DFT (r2SCAN) gives Sr<sub>2</sub>Pd<sub>6</sub>Sn (C2/m) an elastic constant (C44) of 25.2 GPa, an elastic constant (C55) of 42.0 GPa, an elastic constant (C66) of 36.7 GPa, an elastic constant (C15) of 5.5 GPa, an elastic constant (C25) of -4.8 GPa and an elastic constant (C35) of 4.8 GPa.
r2SCAN+rVV10 and r2SCAN predicts that wurtz-stannite AgCd<sub>2</sub>GaSe<sub>4</sub> has an elastic constant (C44) of 12.8 GPa, an elastic constant (C55) of 13.4 GPa and an elastic constant (C66) of 14.4 GPa.
r2SCAN+rVV10 gives MnSnS4 (P2/m) an elastic constant (C46) of -1.7 GPa.
r2SCAN+rVV10 gives La<sub>6</sub>SbSe<sub>3</sub>S<sub>2</sub> (C2/m) an elastic constant (C11) of 170 GPa, an elastic constant (C12) of 23.4 GPa, an elastic constant (C13) of 29.2 GPa, an elastic constant (C22) of 124 GPa, an elastic constant (C23) of 75.9 GPa and an elastic constant (C33) of 116 GPa.
DFT (r2SCAN) gives TiV<sub>2</sub>Mo<sub>6</sub> (C2/m) an elastic constant (C46) of 28.3 GPa.
DFT (r2SCAN) predicts that CaAlSiN<sub>3</sub> (P2<sub>1</sub>) has an elastic constant (C11) of 312 GPa, an elastic constant (C12) of 107 GPa, an elastic constant (C13) of 128 GPa, an elastic constant (C22) of 355 GPa, an elastic constant (C23) of 76.1 GPa and an elastic constant (C33) of 352 GPa.
r2SCAN+rVV10 predicts that La6Si2Te3S (C2/m) has an elastic constant (C44) of 64.2 GPa, an elastic constant (C55) of 29.6 GPa, an elastic constant (C66) of 24.5 GPa, an elastic constant (C15) of 18.2 GPa, an elastic constant (C25) of -10.9 GPa and an elastic constant (C35) of -9.9 GPa.
r2SCAN+rVV10 predicts that Ca4BiNTe (Cmcm) has an elastic constant (C44) of 23.6 GPa, an elastic constant (C55) of 44.3 GPa and an elastic constant (C66) of 23.4 GPa.
r2SCAN+rVV10 gives Sc3Te4 (C2/m) an elastic constant (C11) of 89.8 GPa, an elastic constant (C12) of 29.3 GPa, an elastic constant (C13) of 33.0 GPa, an elastic constant (C22) of 87.3 GPa, an elastic constant (C23) of 30.6 GPa and an elastic constant (C33) of 87.5 GPa.
DFT (r2SCAN) gives V<sub>5</sub>W<sub>5</sub>Cr<sub>2</sub> (C2/m) an elastic constant (C46) of 0.5 GPa.
DFT (r2SCAN) predicts that V<sub>5</sub>MoRh<sub>2</sub> (Amm2) has an elastic constant (C11) of 322 GPa, an elastic constant (C12) of 130 GPa, an elastic constant (C13) of 172 GPa, an elastic constant (C22) of 358 GPa, an elastic constant (C23) of 122 GPa and an elastic constant (C33) of 340 GPa.
DFT (r2SCAN) gives PtB (P-3m1) an elastic constant (C11) of 282 GPa, an elastic constant (C12) of 180 GPa, an elastic constant (C13) of 143 GPa, an elastic constant (C33) of 433 GPa, an elastic constant (C44) of 68.9 GPa and an elastic constant (C14) of 13.4 GPa.
DFT (r2SCAN) predicts that Sr<sub>2</sub>ZnPdO<sub>5</sub> (Cmc2<sub>1</sub>) has an elastic constant (C11) of 232 GPa, an elastic constant (C12) of 47.9 GPa, an elastic constant (C13) of 50.1 GPa, an elastic constant (C22) of 139 GPa, an elastic constant (C23) of 71.2 GPa and an elastic constant (C33) of 86.8 GPa.
r2SCAN+rVV10 predicts that BSe<sub>2</sub> (P2<sub>1</sub>/c) has an elastic constant (C46) of 1.4 GPa.
r2SCAN+rVV10 gives BaMn<sub>4</sub>Sb<sub>12</sub> (Im-3) an elastic constant (C11) of 95.7 GPa, an elastic constant (C12) of 16.6 GPa and an elastic constant (C44) of 26.7 GPa.
r2SCAN+rVV10 predicts that Sn4SbTe3 (I4/mmm) has an elastic constant (C11) of 117 GPa, an elastic constant (C12) of 26.8 GPa, an elastic constant (C13) of 11.9 GPa, an elastic constant (C33) of 109 GPa, an elastic constant (C44) of 14.7 GPa and an elastic constant (C66) of 14.3 GPa.